DFT results

Cl1 N1 Sr2 (R3̄m) / r2SCAN / CV,m at 50 K 27.6 J/(mol K) / CV,m at 100 K 60.8 J/(mol K) / CV,m at 200 K 85.2 J/(mol K) / CV,m at 298 K 92.4 J/(mol K) / CV,m at 600 K 97.6 J/(mol K) / CV,m at 1000 K 99.2 J/(mol K)
Mn1 O6 Y3 (Cmc2₁) / PET-OMat, harmonic, on a structure that the potential relaxed and DFT didn't / MLIP ratio of the top to the bottom of the first phonon gap (1 if gapless) 1 / MLIP zero-point energy E_ZPE 56.3 meV per atom / MLIP vibrational entropy S_vib at 298 K 215 J/(mol K)
Bi2 Cr1 Zr6 (P6̄2m) / r2SCAN / E above hull 4 meV per atom / crystal binding energy relative to isolated atoms 4.97 eV per atom / DOS(EF) 0.67 per eV per atom / band-structure Sommerfeld coefficient γ_band 14.22 mJ/(mol K²) / calculated density 8.22 g/cc / E_form (SOC) -0.263 eV per atom
Cu4 Ni1 Pt4 (I4/mmm) / r2SCAN / E above hull 73 meV per atom / crystal binding energy relative to isolated atoms 4.87 eV per atom / DOS(EF) 0.71 per eV per atom / band-structure Sommerfeld coefficient γ_band 15.12 mJ/(mol K²) / calculated density 15.24 g/cc / E_form (SOC) -0.091 eV per atom
Au3 Cs1 Rb2 Sb2 (R3̄m) / r2SCAN+rVV10 / CV,m at 50 K 136.0 J/(mol K) / CV,m at 100 K 176.0 J/(mol K) / CV,m at 200 K 192.8 J/(mol K) / CV,m at 298 K 196.0 J/(mol K) / CV,m at 600 K 198.4 J/(mol K) / CV,m at 1000 K 199.2 J/(mol K)
Ge1 O4 Ti1 (I4̄m2) / r2SCAN / average linear thermal expansion coefficient at 300 K 3.137 10⁻⁶/K / Grüneisen γ(300 K) 0.717 / Cp at 300 K 105.84 J/(mol K) / entropy (298.15 K) 88.62 J/(mol K)
AuZn / r2SCAN / relative formation volume ΔVf/V_elements -2.38 % / ΔHf -42.6 kJ/mol / signed distance to the convex hull of competing phases (negative if stable) -9.2 kJ/mol / Young modulus 70.1 GPa / B0 136 GPa / polycrystalline shear modulus 25 GPa
Co2 P2 Zr1 (P3̄m1) / PBEsol+DMFT / Sommerfeld constant 13.755 mJ/(mol K²)
MnCuAl2 (P4/mmm) / r2SCAN / E above hull 0.0 meV per atom / crystal binding energy relative to isolated atoms 3.86 eV per atom / DOS(EF) 0.34 per eV per atom / band-structure Sommerfeld coefficient γ_band 3.24 mJ/(mol K²) / calculated density 5.39 g/cc
Cr1 O6 Sr1 Te1 (P312) / harmonic phonons in HSE06 (with PBEsol+U's Born charges) / vibrational entropy at 298 K (HSE06) 166.5 J/(mol K) / isochoric phonon heat capacity at 298 K (harmonic, HSE06 hybrid functional) 162.9 J/(mol K) / high-to-low edge ratio of the lowest-lying vibrational band gap with the HSE06 hybrid functional (1 for a gapless spectrum) 1.05 / largest imaginary phonon frequency (HSE06, given as negative, 0 if none) 0 cm⁻¹ / average vibrational frequency calculated with the HSE06 hybrid functional 394 cm⁻¹ / E_ZPE from HSE06 phonons 73.3 meV per atom
H6 K2 Li1 N3 (P4₂/m) / r2SCAN / vibrational contribution to the entropy at 50 K 20 J/(mol K) / vibrational contribution to the entropy at 100 K 66 J/(mol K) / vibrational contribution to the entropy at 200 K 155 J/(mol K) / vibrational contribution to the entropy at 298 K 224 J/(mol K) / vibrational contribution to the entropy at 600 K 370 J/(mol K) / vibrational contribution to the entropy at 1000 K 490 J/(mol K)
In3 Nb1 Ti4 (Cmmm), double counting: fixed, bands: pbesol, kelvin: 600 / PBEsol+DMFT at 600 K with a fixed double counting / percentage of magnetic-ion-derived states at the poorer edge of the DMFT gap Eg, reported as 0 if Eg is zero or set by a wide band 0.00 % / electronic heat capacity coefficient by DMFT 9.52 mJ/(mol K²)
Al2 Co2 Fe1 Hf2 Ir1 (P4̄m2) / r2SCAN / E above hull 51 meV per atom / crystal binding energy relative to isolated atoms 5.76 eV per atom / DOS(EF) 0.25 per eV per atom / band-structure Sommerfeld coefficient γ_band 4.72 mJ/(mol K²) / calculated density 11.37 g/cc / E_form (SOC) -0.615 eV per atom
C1 Co1 Ru2 Zr1 (P4/mmm) / r2SCAN / E above hull 126 meV per atom / crystal binding energy relative to isolated atoms 6.40 eV per atom / DOS(EF) 0.27 per eV per atom / band-structure Sommerfeld coefficient γ_band 3.15 mJ/(mol K²) / calculated density 9.42 g/cc
2H-MoTe2 (P63/mmc) / r2SCAN+rVV10, harmonic, at constant volume / harmonic heat capacity CV at 298 K (r2SCAN) 70.8 J/(mol K)
Cu1 Hf1 In1 Pt1 (F4̄3m) / r2SCAN / E above hull 38 meV per atom / crystal binding energy relative to isolated atoms 5.21 eV per atom / DOS(EF) 0.34 per eV per atom / band-structure Sommerfeld coefficient γ_band 3.20 mJ/(mol K²) / calculated density 13.51 g/cc / E_form (SOC) -0.617 eV per atom
F3 Mn1 (C2/c) / r2SCAN+U / CV,m at 50 K 13.6 J/(mol K) / CV,m at 100 K 38.8 J/(mol K) / CV,m at 200 K 69.2 J/(mol K) / CV,m at 298 K 82.4 J/(mol K) / CV,m at 600 K 94.8 J/(mol K) / CV,m at 1000 K 98.0 J/(mol K); vs experiment: heat capacity = 91 J/(mol K) (298 K)
zinc-blende AlAs, under 6 GPa / PET-OMAD-S (machine-learned potential) / average linear thermal expansion coefficient at 300 K 1.045 10⁻⁶/K / Grüneisen γ(300 K) 0.175 / Cp at 300 K 43.32 J/(mol K) / entropy (298.15 K) 55.34 J/(mol K); vs experiment: AlAs (F-43m) at ambient pressure: Grüneisen parameter = 0.66 (high-temperature value, thermal expansion); AlAs (cubic, F-43m) at ambient pressure: heat capacity = 45.8 J/(mol K) (300 K), standard entropy = 60.2 J/(mol K) (298 K); AlAs (sphalerite, F-43m) at ambient pressure: linear thermal expansion coefficient = 5.2 10⁻⁶/K (300 to 1100 K, mean, from lattice parameter data)
Mg1 Pt2 Sc2 (P4/mbm) / r2SCAN / E above hull 19 meV per atom / crystal binding energy relative to isolated atoms 5.31 eV per atom / DOS(EF) 0.78 per eV per atom / band-structure Sommerfeld coefficient γ_band 9.20 mJ/(mol K²) / calculated density 8.80 g/cc / E_form (SOC) -1.061 eV per atom
Au3 Yb1 (Pmmn) / r2SCAN / E above hull 0.0 meV per atom / crystal binding energy relative to isolated atoms 3.75 eV per atom / DOS(EF) 1.21 per eV per atom / band-structure Sommerfeld coefficient γ_band 11.40 mJ/(mol K²) / calculated density 16.16 g/cc / E_form (SOC) -0.692 eV per atom
Al1 Pd3 Pt2 (Cmmm) / r2SCAN / E above hull 9 meV per atom / crystal binding energy relative to isolated atoms 5.02 eV per atom / DOS(EF) 0.72 per eV per atom / band-structure Sommerfeld coefficient γ_band 10.20 mJ/(mol K²) / calculated density 13.87 g/cc / E_form (SOC) -0.466 eV per atom
non-crystalline ZrScOx (Zr:Sc = 82:18) / r2SCAN+rVV10 (remark: a learned potential made the glass) / vibrational entropy at 300 K 2.23 k_B per atom / ZPVE 68.2 meV per atom
Ru2 V1 Zr1 (P4/mmm) / PBEsol+DMFT / Sommerfeld constant 14.996 mJ/(mol K²)
Cu2 Ga1 Pt1 (P2₁/m) / r2SCAN / E above hull 40 meV per atom / crystal binding energy relative to isolated atoms 4.39 eV per atom / DOS(EF) 0.25 per eV per atom / band-structure Sommerfeld coefficient γ_band 2.40 mJ/(mol K²) / calculated density 12.25 g/cc / E_form (SOC) -0.301 eV per atom